| Crystal | Symmetry | Method | Result |
|---|---|---|---|
| Ni5Ti6Zn | C2/m | r²SCAN | resistivity–mean free path product along the worst axis 24.1 ×10⁻¹⁶ Ω m²; current spin polarisation P -13 % |
| Ag3La2Pd | Pmm2 | r²SCAN | resistivity–mean free path product along the worst axis 19.0 ×10⁻¹⁶ Ω m² |
| AuIn2Rh | P4/mmm | r²SCAN | resistivity–mean free path product along the worst axis 11.8 ×10⁻¹⁶ Ω m² |
| Zr5Pb3Te | P63/mcm | r²SCAN | resistivity–mean free path product along the worst axis 55.0 ×10⁻¹⁶ Ω m² |
| MgRh3Zn4 | P4/mmm | r²SCAN | resistivity–mean free path product along the worst axis 28.9 ×10⁻¹⁶ Ω m² |
| Ca2Ga3Ru | P6_3/mmc | r²SCAN | resistivity–mean free path product along the worst axis 22.3 ×10⁻¹⁶ Ω m² |
| Hf4NS5 | C2/m | r²SCAN | resistivity–mean free path product along the worst axis 133 ×10⁻¹⁶ Ω m² |
| Zr3Ir4 | R-3 | r²SCAN | resistivity–mean free path product along the worst axis 19.3 ×10⁻¹⁶ Ω m² |
| CaGeRh3Si | P-6m2 | r²SCAN | resistivity–mean free path product along the worst axis 32.8 ×10⁻¹⁶ Ω m² |
| Ni9RhTi2 | P4/mmm | r²SCAN | resistivity–mean free path product along the worst axis 97.6 ×10⁻¹⁶ Ω m² |
| BiPd5Si | P4/mmm | r²SCAN | resistivity–mean free path product along the worst axis 17.2 ×10⁻¹⁶ Ω m² |
| HfNbSi | I4/mmm | r²SCAN | resistivity–mean free path product along the worst axis 18.1 ×10⁻¹⁶ Ω m² |
| As4Rh6Zn | P-6m2 | r²SCAN | resistivity–mean free path product along the worst axis 30.0 ×10⁻¹⁶ Ω m² |
| GaIrMn | Pnma | r²SCAN | resistivity–mean free path product along the worst axis 47.8 ×10⁻¹⁶ Ω m² |
| La2RhS | Cmcm | r2SCAN+rVV10 | resistivity–mean free path product along the worst axis 106 ×10⁻¹⁶ Ω m² |
| Ag5Sc6Sn | Immm | r²SCAN | resistivity–mean free path product along the worst axis 22.0 ×10⁻¹⁶ Ω m² |